According to r2SCAN+U, RbBaMoF6 (space group P-31c) has a Vzz at the Rb nucleus of 6.49 ×10²¹ V/m², a Rb quadrupolar asymmetry parameter ηQ of 0.00, an unsigned quadrupole coupling constant (QCC) of Rb of 21.0 MHz, a highest ν_NQR(Rb) of 10.5 MHz, a Vzz at the Ba nucleus of 14.9 ×10²¹ V/m² and a Ba quadrupolar asymmetry parameter ηQ of 0.00.

According to DFT-r2SCAN, TaPd6Cu (space group P4/mmm) has a Vzz at the Ta nucleus of -4.36 ×10²¹ V/m², a Ta quadrupolar asymmetry parameter ηQ of 0.00, an unsigned quadrupole coupling constant (QCC) of Ta of 334 MHz, a highest ν_NQR(Ta) of 71.5 MHz, a Vzz at the Cu nucleus of 0.48 ×10²¹ V/m² and a Cu quadrupolar asymmetry parameter ηQ of 0.00.

According to DFT-r2SCAN, CaCo2GeC (space group Cmcm) has a Vzz at the C nucleus of -3.31 ×10²¹ V/m² and a C quadrupolar asymmetry parameter ηQ of 0.32.

At the DFT-r2SCAN level, MgTaCo4 (space group F-43m) shows a Vzz at the Mg nucleus of 0.00 ×10²¹ V/m², a Vzz at the Ta nucleus of 0.00 ×10²¹ V/m², a Vzz at the Co nucleus of -4.51 ×10²¹ V/m², a Co quadrupolar asymmetry parameter ηQ of 0.00, an unsigned quadrupole coupling constant (QCC) of Co of 45.8 MHz and a highest ν_NQR(Co) of 9.82 MHz.